compound	space group	case	theory	result
MnGaGe	P4/nmm	-	DFT-r2SCAN	density of electronic states at ε_F 0.43 per eV per atom
AuFeF6	R-3, rhombohedral	-	r²SCAN+U	average vibrational frequency of the iron atoms 275 1/cm; average vibrational frequency of the gold atoms 139 1/cm; average vibrational frequency of the fluorine atoms 284 1/cm
Pd5AuAl6	P2/m	neutral Pd vacancy (site 2 of 3), 24-atom cell	DFT-PBEsol	density of states within about 0.4 eV of the Fermi energy 0.286 states/eV per atom
orthorhombic CuTe(001)/orthorhombic Bi2GeO5(100) interface, fit 2	-	-	r²SCAN+rVV10	closest atomic contact across the interface 3.25 Å; dipole-induced potential shift at the interface -0.298 eV
B2CS	I-42d, tetragonal	-	DFT-r2SCAN	mean Bader charge on boron atoms 1.78 e; mean Bader charge on carbon atoms -2.30 e; mean Bader charge on sulfur atoms -1.26 e
Ti2PaNa2S6	C2/m, monoclinic	-	DFT-r2SCAN	modulus of the Pa atomic spin moment with SO coupling 0.41 Bohr magnetons; modulus of the Ti atomic spin moment with SO coupling 0.92 Bohr magnetons
Ga4HgP4Se	R3m, rhombohedral	-	PET-MAD-S 1.6 (machine-learned potential)	G_Hill 40.32 GPa; E_VRH 101.8 GPa; elastic stiffness constant C11 129.0 GPa; elastic stiffness constant C12 41.60 GPa; elastic stiffness constant C13 35.89 GPa; elastic stiffness constant C33 161.2 GPa
NpHgTlBr6	P312, trigonal	-	r²SCAN+rVV10	mean atomic volume 34.2 Å^3/atom
Cu2Zr	Cmcm, orthorhombic	-	DFT-r2SCAN	unscreened Drude plasma frequency ħω_p 2.41 eV; minimum unscreened ħω_p over polarizations 1.56 eV; first (lowest) plasmon energy 14.22 eV; −Re(ε)/Im(ε) at a wavelength of 633 nm 0.02; fraction of incident sunlight absorbed by an opaque specimen 44 %; visible light transmittance of a 10 nm film 20 %
Ti6SnBi2	P-62m	-	DFT-r2SCAN	Bi 6s electron count per atom (filled states) 1.6; normalized first moment of the occupied Bi 6s projected density of states about E_F -12.14 eV; Bi 6p electron count per atom (filled states) 3.8; normalized first moment of the occupied Bi 6p projected density of states about E_F -3.85 eV
CuPdBa2P2	P-6m2, hexagonal	-	DFT-r2SCAN	real part of the dielectric constant at a wavelength of 633 nm 5.5; ε″(633 nm) 7.0
TiWN3	P2/m	-	DFT-r2SCAN	density 9.22 g/cm³; cohesive energy 6.42 eV atom⁻¹; Fermi-level density of states 0.12 per eV per atom
AlNi6B3	Cmc21, orthorhombic	-	DFT-r2SCAN	mean Bader charge on nickel atoms -0.15 e; mean Bader charge on aluminum atoms 2.08 e; mean Bader charge on boron atoms -0.40 e
MgAs2O4	P42/mbc, tetragonal	-	DFT-r2SCAN	theoretical E_gap 3.36 eV
SrCF	C2/m, monoclinic	-	DFT-r2SCAN	ΔE_f -2.18 eV atom⁻¹
ZrTeO5	C2/c, monoclinic	at 300 K	DFT-r2SCAN	Λ_median of heat-carrying phonons 44 nm; median group velocity of heat-carrying phonons 4.8 km s⁻¹; median τ_ph (heat carriers) 8.1 ps